We ran r2SCAN+rVV10 shifted to the HSE06 gap on C10H16B2Cl6P2 in Cmc21 and found that its direct absorption edge (α = 1 μm⁻¹) is 5.16 eV, its computed absorption onset energy minus bandgap is 0.00 eV, its direct absorption edge (α = 10 μm⁻¹) is 5.33 eV, its direct optical absorption coefficient α at λ = 589 nm is 0.00 per μm and its ideal solar cell efficiency η (thickness L = 0.5 μm, direct absorption) is 0.0 %. We ran r2SCAN+rVV10 shifted to the HSE06 gap on GePO3F in #14 and found that its direct absorption edge (α = 1 μm⁻¹) is 6.22 eV, its computed absorption onset energy minus bandgap is 0.81 eV, its direct absorption edge (α = 10 μm⁻¹) is 6.49 eV, its direct optical absorption coefficient α at λ = 589 nm is 0.00 per μm and its ideal solar cell efficiency η (thickness L = 0.5 μm, direct absorption) is 0.0 %.